Simulation summary

formula & symmetry & method & remark & result \\
\hline
BaTeSe & Amm2, #38 & DFT-HSE06 & - & computed energy band gap 0.00 eV \\
YCI & C2/m, #12 & r²SCAN+D4 & - & shear modulus 15 GPa; Young's modulus E 37 GPa \\
CuGa2Se4 & P-42m & DFT-r2SCAN & - & unscreened Drude plasma frequency ħω_p 2.63 eV; minimum Drude plasma frequency over polarization directions 1.78 eV; position of the lowest plasmon resonance 1.38 eV; optical transparency window width ΔE above the plasmon 0.00 eV; solar absorptance of an opaque sample 72 %; daylight transmission at 10 nm thickness 83 % \\
Co4Ga3Ge & P4/mmm, #123 & HSE12s & - & density of states N(E) averaged over approximately EF ± 0.2 eV 0.347 states/eV per atom; degree of spin polarisation around EF -40.97 %; highest spin moment of any atom 2.007 Bohr magnetons \\
MgZnSe2 & I-42d & MS2 & - & effective mass of electrons 0.18 mₑ \\
ScIr2Al & P4/mmm, #123 & DFT-r2SCAN & - & N(EF) with SOC 0.10 per eV per atom; E_coh (SOC) 6.14 eV atom⁻¹ \\
ThGaSi & Imma, #74 & DFT-r2SCAN & - & enthalpy of formation -0.68 eV atom⁻¹ \\
BaPbTi2O6 & Amm2 & DFT-PBEsol & doubtful & distance from titanium to the furthest atom in its first coordination sphere 2.143 angstrom \\